| formula | space group | theory | result |
|---|---|---|---|
| Mg3Au4Zn | P4/mmm | r2SCAN meta-GGA | unit-cell volume 135.9 Å³; number of formula units Z 1; volume per atom 16.99 Å³ |
| AlFe3Li4Mn8O16 | P-4m2, tetragonal | r²SCAN+U | volume of the conventional unit cell (Z = 1) 386.9 Å³ |
| LaTiNiAs2 (lanthanum titanium nickel arsenide) | I-4m2, tetragonal | r2SCAN meta-GGA | unit-cell volume 195.2 Å³; number of formula units Z 2 |
| Cd3ZnSe4 | Cm | HSE06 hybrid DFT | unit cell volume 439.6 Å³; number of atoms in the cell 16; volume per atom 27.47 Å³ |